DFT results

Zr2CrSi6 (C222) by PET-OMat-S (machine-learned potential) → conventional cell volume 271.5 Å³, number of atoms in the cell 18